{"formula": "FeNb3Zr2", "sg": "R-3m, No. 166", "case": "Ru incorporated on the Fe sublattice (RuFe), 1 of 4 replaced", "xc": "r2SCAN+rVV10", "substitutional energy [eV]": -1.50}
{"formula": "Al5Mo", "sg": "C2/c, No. 15", "case": "Sn incorporated on the Mo sublattice (SnMo), 1 of 6 replaced", "xc": "PET-OMat-S (machine-learned potential)", "substitutional energy [eV]": 3.67}
{"formula": "MoTl2O4", "sg": "C2, No. 5", "case": "vanadium incorporated on the Mo sublattice, 1 of 4 replaced", "xc": "WC", "remark": "doubtful: it includes the strain energy of another functional's geometry", "substitutional energy [eV]": 0.17}
{"formula": "MgBi4O8", "sg": "P1", "case": "Sn substituting for Bi (site 3 of 4), 1 in 8", "xc": "DFT (LDA)", "remark": "doubtful: it includes the strain energy of another functional's geometry", "substitutional energy [eV]": -2.15}
{"formula": "AgCa2Si3", "sg": "Fmmm, No. 69", "case": "Pt incorporated on the Ag sublattice (PtAg), 1 of 4 replaced", "xc": "DFT-HSE06", "substitutional energy [eV]": -2.19}
{"formula": "Sr2ZnSb2", "sg": "Ibam", "case": "Te substituting for Sb, 1 in 12", "xc": "MACE-MPA-0 (machine-learned potential)", "substitutional energy [eV]": -0.72}
{"formula": "BaO2", "sg": "Cmce", "case": "S substituting for O (site 1 of 2), 1 in 16", "xc": "DFT-PBEsol", "substitutional energy [eV]": 0.62}
{"formula": "HgZn3O4", "sg": "Pmn21", "case": "Al substituting for Hg, 1 in 4", "xc": "DFT-r2SCAN", "substitutional energy [eV]": -6.23}